Simulation summary

compound  space group  theory  remark  result  expt.
francium mercury phosphide (Fr4HgP2)  R-3m  r²SCAN+rVV10  -  electron effective mass 0.26 m_e  -
Y-Sc-Au compound YSc3Au4  R-3m  DFT-r2SCAN  -  spectral extent of optical hyperbolicity 0.00 eV; average interband ε₂ between 800 and 2500 nm 30  -
MnAl (manganese aluminum)  I41/amd  DFT-r2SCAN  elastically unstable  theoretical density 4.88 g/cm³  MnAl (τ (L1_0), P4/mmm): density = 5.2 g/cm³
Nb-Pt-Ga compound Nb2PtGa  P21/m  DFT-r2SCAN  metallic, and in good metals electrons carry most of the heat  bulk-to-shear modulus ratio 3.32; longitudinal sound velocity 4.90 km/s; transverse speed of sound 2.27 km/s; mean acoustic wave velocity 2.56 km/s; Debye temp. 300 K; lower limit of lattice thermal conductivity 0.82 W/m-K  -